Calculations on electrons as charge carriers in α-NaAlH4 with r²SCAN + SOC yield a Seebeck coefficient at 300 K (doping 1e+18 per cm³) of -487 μV/K, a Seebeck coefficient at 300 K (doping 1e+19 per cm³) of -293 μV/K, a Seebeck coefficient at 300 K (doping 1e+20 per cm³) of -133 μV/K and a Seebeck coefficient at 300 K (doping 1e+21 per cm³) of -76 μV/K. With r²SCAN+rVV10, we obtain for amorphous C81H19 at 3.217 g/cm³ (remark: a learned potential made the glass) a Young's modulus of 814.254 GPa, a mean coordination of 3.844, a mean bond length of 1.501 Å, a formation energy of 0.507 eV/atom and a pressure of 40.462 GPa. Calculations on Na3Tl3MnI8 (R-3m, #166) with r²SCAN+U+rVV10 yield a calculated band gap of 2.91 eV. With r²SCAN+U, we obtain for Zn4Fe2O7 (P2_1/m, #11) a density of 3.07 g/cm³ and an energy above competing phases of 179 meV/atom.